Computed values

AgCa<sub>4</sub>PdPt<sub>2</sub> (R-3m, rhombohedral); r²SCAN; stiffness matrix element C<sub>11</sub> 104 GPa; stiffness matrix element C<sub>12</sub> 47.4 GPa; stiffness matrix element C<sub>13</sub> 44.0 GPa; stiffness matrix element C<sub>33</sub> 108 GPa; stiffness matrix element C<sub>44</sub> 26.8 GPa; stiffness matrix element C<sub>14</sub> -2.4 GPa
BrCdS<sub>2</sub>Sb (C2/m, monoclinic); r2SCAN+rVV10; net magnetic moment μ 0.00 μB/atom
S<sub>2</sub>Se<sub>4</sub>Ta<sub>2</sub>Ti (P3m1, trigonal); r2SCAN+rVV10; resistivity–mean free path product along the worst axis 161 ×10⁻¹⁶ Ω m²; transport spin polarization 12 %
F-43m zinc selenide (110) grown on I23 bismuth silicon oxide (110); r2SCAN+rVV10 with HSE06 band edges; valence band offset of ZnSe with respect to Bi<sub>12</sub>SiO<sub>20</sub> 0.846 eV; conduction band offset of ZnSe with respect to Bi<sub>12</sub>SiO<sub>20</sub> -0.183 eV
R-3m RbYS2(10-11) on Fd-3m Si(100); r2SCAN+rVV10 with HSE06 band edges; valence band offset of RbYS<sub>2</sub> with respect to Si -1.71 eV; conduction band offset of RbYS<sub>2</sub> with respect to Si 0.392 eV
ordered PbS<sub>0.8</sub>Te<sub>0.2</sub>(010) slab (Immm, orthorhombic), 12.1 Å film; GGA-PBEsol; calculated direct band gap 0.963 eV
Hf-terminated strontium hafnate (101)–molybdenum(110) interface; r2SCAN+rVV10 with HSE06 band edges; n-type Schottky barrier 1.99 eV
LaO<sub>12</sub>Y<sub>7</sub> (C2/c, monoclinic), yttrium-on-lanthanum antisite defect (Y<sub>La</sub>), in the growth that favours it most; r2SCAN with HSE06 band edges (remark: Its formation energy is below zero at every Fermi level, so either the crystal takes up this defect in bulk, or a competing phase that would limit it isn't listed); defect formation energy of the 0 charge state for E<sub>F</sub> at the valence band edge -0.21 eV; defect formation energy of the -1 charge state for E<sub>F</sub> at the valence band edge 4.90 eV; defect formation energy of the -2 charge state for E<sub>F</sub> at the valence band edge 10.86 eV